We ran r2SCAN on YNi2Ge2 (I4/mmm, #139) and found that its total magnetic moment is 0.00 μB/formula unit. We ran r2SCAN on LiGd2N2 (P4/nmm, #129) and found that its magnetic moment is 0.00 μB per formula unit. When SnV2Te3Se3 (P3m1, #156) is calculated with LDA (remark: another spin order may be lower), the total spin moment is 2.13 μB per formula unit. We ran r2SCAN on CsBi6Hf15N12 (P-31m, #162) and found that its total spin moment is 0.00 μB per formula unit. We ran r2SCAN on Mn5Rh3 (Cmmm, #65) and found that its net moment per formula unit is 4.6 μB. We ran r2SCAN on La4Ag2N (P2_1/m, #11) and found that its total magnetization is 0.99 μB per formula unit. When Cd(NH3)F2 (Cm, #8) is calculated with r2SCAN+D4, the magnetic moment is 0.00 μB/formula unit. When CsCl-type cobalt monosilicide is calculated with HSE06, the magnetic moment per formula unit is 0.96 μB. When LiMgPdSn-type RuFeCoSi is calculated with WC, the total magnetic moment is 4.51 μB/formula unit. When Cr4ZnC2P (P-6m2, #187) is calculated with r2SCAN, the magnetic moment per formula unit is 0.00 μB. When Bi24ReTe23Se24 (P1, #1) is calculated with r2SCAN+rVV10, the total magnetization is 0.00 μB per formula unit. We ran r2SCAN on HfCo2In (Fm-3m, #225) (remark: other calculations of this phase find no net moment) and found that its magnetic moment is 1.17 μB/formula unit. When AgCd3O4 (Pm-3m, #221) is calculated with r2SCAN, the magnetic moment is 0.00 μB/formula unit. We ran r2SCAN on LaMnSbO6 (P312, #149) (remark: other calculations of this phase find no net moment) and found that its net magnetic moment per f.u. is 3.00 Bohr magnetons. When manganese disulphide (P-3m1, #164) is calculated with LDA+SOC (remark: other calculations of this phase find no net moment), the total magnetization is 2.67 μB per formula unit. We ran PBEsol on PuGa2 (P6/mmm, #191) and found that its magnetic moment per formula unit is 5.61 μB. When HfMn6Sn6 (P6/mmm, #191) is calculated with PBE (remark: other calculations of this phase find no net moment), the total spin moment is 13.09 μB/formula unit. When Li2TiTeO6 (P-31c, #163) is calculated with r2SCAN, the magnetic moment is 0.00 μB per formula unit. We ran HSE06 on Ga12P10Se2S (Cm) and found that its magnetic moment per formula unit is 0.00 μB. We ran r2SCAN on Y4Pd3 (C2/m, #12) and found that its magnetic moment per formula unit is 0.46 μB. When Sr8Zr2Ta19Fe19Co2Sb21S8 (P3m1, #156) is calculated with r2SCAN (remark: the magnetic order is undecided), the total magnetization is 0.15 μB per formula unit. When BaCa3Ti4O12 (I4mm, #107) is calculated with r2SCAN+rVV10, the magnetic moment is 0.00 μB per formula unit. We ran PBE on MnNiV2O7 (C2, #5) (remark: not the ground state) and found that its magnetic moment is 6.99 μB/formula unit. When Cu2MoO5 (C2/m, #12) is calculated with vdW-DF-C09, the magnetic moment is 0.46 μB/formula unit. We ran r2SCAN on MnCo2Ir (P4/nmm, #129) and found that its magnetic moment is 8.05 μB/formula unit. We ran PBEsol on Mo3Mn2C (R3, #146) and found that its net magnetic moment is 0.50 μB per formula unit. When Cd2RuCl6 (Pnnm) is calculated with r2SCAN+rVV10, the total magnetization is 0.00 μB per formula unit. We ran r2SCAN+U on Cu8Fe2O7 (C2, #5) and found that its total magnetic moment per formula unit is 0.00 μB. We ran GAM on CoPt3Ni2 (Cmmm, #65) and found that its total magnetic moment is 4.78 μB per formula unit. We ran r2SCAN+U+rVV10 on AlCrF5 (C2/m, #12) (remark: the magnetic order is undecided) and found that its magnetic moment per formula unit is 4.00 μB. We ran PBE+U on K3CoF6 (Fm-3m) (remark: other calculations of this phase find no net moment) and found that its magnetic moment per formula unit is 4.0 μB. When MnGa (P2_13, #198) is calculated with MS1 (remark: another spin order may be lower), the total magnetic moment is 3.16 μB per formula unit.